1. La2InCd in P4/mmm: DFT-HSE06 frequency of the lowest Γ-point optical mode (negative values denote imaginary frequencies) 76.63 1/cm
2. tetragonal BaAc₂Mn₂O₇ in I4/mmm: r2SCAN+U calculated band-gap energy (incl. SOC) 0.00 eV